Computed values

Crystal	Space group	Case	Functional	Remark	Formation energy with the Fermi level at midgap [eV]
strontium yttrate	Fd-3m	substitutional La impurity at the Sr site, at the allowed chemical potentials that minimize its formation energy	r2SCAN with HSE06 band edges	further charges may be stable	-1.60
WO3	Pbcm	O vacancy, site 4d at 0.5 0.74 0.25, in the growth that favours it most	r2SCAN with HSE06 band edges	further charges may be stable; The perfect crystal gains by a distortion that a defect or a carrier set off in another calculation, so it is probably unstable at 0 K, and these numbers are for the undistorted form	-0.99
BaPr2Sc2O7	P42/mnm	substitutional Zr impurity at the Sc site, at the allowed chemical potentials that minimize its formation energy	r2SCAN with HSE06 band edges	further charges may be stable	-1.47